- Cd₃Ag₂Zn₂P₄ (cadmium silver zinc phosphide) (P3̄m1, #164): r²SCAN unit cell volume 211.4 Å³, number of atoms in the cell 11